First-principles data

| Compound | Space group | Case | Functional | Remark | Cleavage energy E_cl [J/m²] |
|---|---|---|---|---|---|
| rhombohedral MoS2 | - | 2D sheet, 4 ML | PBE+D3(BJ) | - | 0.55 |
| Hg2SiO4 | Fddd | sheet, 2 layers | PBE+D3(BJ) | doubtful | 0.67 |
| WSSe | R3m, no. 160 | 2D sheet, 3 ML | PET-OMAD-S+D3(BJ) (machine-learned potential) | - | 0.97 |
| CdI2-type HfS2 | - | 2D sheet, 2 ML | SevenNet-l3i5+D3(BJ) (machine-learned potential) | - | 0.40 |
| ordered GaTe0.5Se0.5 | P63mc, no. 186 | 2D sheet, 4 ML | PBE+D3(BJ) | - | 0.33 |
| Bi2Te3 | R-3m, no. 166 | 2D sheet, 1-layer-thick film | LDA | - | 0.30 |
| α-GeS | - | 2D sheet, 1-layer-thick film | rev-vdW-DF2 | - | 0.51 |
| SnSSe | P3m1, no. 156 | 2D sheet, 1-layer-thick film | revPBE+D3(BJ) | - | 0.62 |
| C | R-3m, no. 166 | 2D sheet, 4 ML | rev-vdW-DF2 | - | 0.39 |
| CdI2-type SnSe2 | - | 2D sheet, 2 ML | PBE+D3(BJ) | - | 0.37 |
| MoSSe | P63mc, no. 186 | 2D sheet, 2 ML | PBE+D3(BJ) | - | 0.61 |
| HfSSe | P-3m1, no. 164 | 2D sheet, 4 ML | PET-OMat-S+D3(BJ) (machine-learned potential) | - | 0.43 |
| BiSbTe3 | R3m, no. 160 | 2D sheet, 1-layer-thick film | PET-MAD-S 1.6+D3(BJ) (machine-learned potential) | - | 0.35 |
| GaS | P-6m2, no. 187 | 2D sheet, 2 ML | SevenNet-0+D3(BJ) (machine-learned potential) | - | 0.30 |
| TiS2 | P-3m1, no. 164 | 2D sheet, 4 ML | LDA | - | 0.42 |
| MoSeTe | Pnma, no. 62 | 2D sheet, 1-layer-thick film | r2SCAN+D3(BJ) | - | 0.41 |
| BP | P63/mmc, no. 194 | 2D sheet, 3 ML | LDA | - | 0.19 |
| TiSn4S10 | C2/m, no. 12 | 2D sheet, 1-layer-thick film | PET-MAD-S 1.6+D3(BJ) (machine-learned potential) | - | 0.32 |
| ordered In0.5Ga0.5Se | R3m, no. 160 | 2D sheet, 4 ML | PBE+D3(BJ) | - | 0.32 |
| H2CdO2 | P-3m1, no. 164 | 2D sheet, 1-layer-thick film | PBEsol+D3(BJ) | - | 0.97 |
| PdSeO3 | P21/m, no. 11 | 2D sheet, 1-layer-thick film | rev-vdW-DF2 | - | 0.40 |
| Li3AlGa2S6 | C2, no. 5 | 2D sheet, 2 ML | r2SCAN+D3(BJ)-ATM | - | 0.25 |
| PbSe | Cmcm, no. 63 | 2D sheet, 3 ML | rev-vdW-DF2 | - | 0.45 |
| 6R-PbI2 | R-3m | sheet, 1 layer | r2SCAN+rVV10 | - | 0.17 |